Q: What does r2SCAN give for tetragonal TcCo4Sn6 (I-42m)?
A: The B_0 is 113 GPa.

Task: estimate the r2SCAN result for orthorhombic La3CuAu2 (Cmmm).
Answer: total DOS at the Fermi energy calculated with SOC 0.73 per eV per atom

Task: estimate the HSE06 result for trigonal La8Ti7Sb8SiO48 (P312).
Answer: cell volume per atom 13 Å3/atom

Q: What does r2SCAN give for tetragonal YRh2PtB (P4/mmm)?
A: The average on-site harmonic force constant for yttrium is 128 N/m, the average on-site harmonic force constant for rhodium is 146 N/m, the average on-site harmonic force constant for platinum is 164 N/m and the average on-site harmonic force constant for boron is 197 N/m.

Task: estimate the rev-vdW-DF2 result for orthorhombic Ga4AlInN6 (Cmmm) (+0.8% axial strain in the [001] direction).
Answer: calculated band-gap energy 0.0 eV

Task: estimate the DD-RSH-CAM result for a Ge-on-As substitution (GeAs) in orthorhombic As2SO6 (P21212) (remark: further charges may be stable).
Answer: charge-state transition level (+/-) referenced to the VBM 2.98 eV and charge-state transition level (+/-) under the CBM 4.48 eV

Task: estimate the r2SCAN+rVV10 result for orthorhombic LiMg2AlO4 (Cmmm).
Answer: cell volume per atom 9 Å3/atom

Q: What does r2SCAN give for orthorhombic PuMnAl2 (Cmcm)?
A: The volumetric mass density is 8.18 g/cm^3, the energy relative to competing phases is 30 meV atom⁻¹, the atomization energy per atom is 3.80 eV atom⁻¹ and the density of states at the Fermi energy is 0.31 per eV per atom.

Q: What does r2SCAN give for an As-on-S substitution (AsS) in monoclinic Ba3SSe2 (C2/c) (site fraction 1/6) (remark: doubtful: two programs disagree under PBEsol)?
A: The largest local spin magnetic moment μ_spin is 0.666 μ_B.

Task: estimate the r2SCAN result for hexagonal Y3Pt2Sn3 (P-62m).
Answer: unscreened plasma frequency 4.55 eV, Fermi velocity v_F (rms) 6.75 ×10⁵ m/s, ρ·λ 16.5 ×10⁻¹⁶ Ω m², lowest Drude plasma frequency 3.57 eV, maximum plasma frequency 6.05 eV and resistivity–mean free path product along the best axis 9.96 ×10⁻¹⁶ Ω m²

Task: estimate the r2SCAN result for Ca2Ir2ZnGe3 (Cm) (remark: metallic, and in good metals electrons carry most of the heat).
Answer: Pugh's ratio B/G 1.80, longitudinal sound velocity v_L 3.83 km/s, v_t 2.16 km/s, Debye sound velocity v_D 2.40 km/s, Debye temperature (Θ_D) 269 K and minimum lattice thermal conductivity 0.64 W/m·K

Q: What does r2SCAN give for rhombohedral La6TaO12 (R-3)?
A: The total spin magnetic moment with spin-orbit coupling is 0.98 μB per formula unit.

Q: What does r2SCAN give for orthorhombic Sc2MnFeGe2 (Ibam)?
A: The Bader volume averaged over Sc sites is 11.7 Å3, the Bader volume averaged over Mn sites is 13.6 Å3, the Bader volume averaged over Fe sites is 14.3 Å3 and the Bader volume averaged over Ge sites is 25.5 Å3.

Task: estimate the GW (G0W0@r2SCAN) result for monoclinic SiPN3 (P21).
Answer: calculated minimum vertical gap between the valence and conduction bands 6.83 eV, Z factor at the valence band edge 0.80 and Z_CBM 0.83

Task: estimate the HSE06 result for a Ti-on-Sc substitution (TiSc) in ReO3-type scandium fluoride (remark: further charges may be stable).
Answer: charge-state transition level (+/0) referenced to the VBM 5.20 eV, charge-state transition level (+/0) under the CBM 3.60 eV, charge-state transition level (0/-) referenced to the VBM 8.03 eV and charge-state transition level (0/-) under the CBM 0.77 eV

Task: estimate the LDA result for tetragonal strontium peroxide (I4/mmm) (+2% axial strain in the [100] direction).
Answer: calculated band-gap energy 2.5 eV